Simulation summary

r2SCAN run on Na2HgF6 (P-31m) finished: cell volume V (Z = 1) = 127.3 Å³, volume per atom = 14.14 Å³